With HSE06, we obtain for Ga₂ZnSiAs₃P in Cm, No. 8 a mean interatomic distance between arsenic and its 4 nearest neighbouring atoms of 2.434 Å and a mean interatomic distance between phosphorus and its 4 nearest neighbouring atoms of 2.356 Å.